Calculated properties

Ti8Al4C3O (space group P-3m1) by r2SCAN => enthalpy of formation -1.0 eV/atom
K2ZrTaO6 (space group Fm-3m) by PBEsol => enthalpy of formation -2.6 eV/atom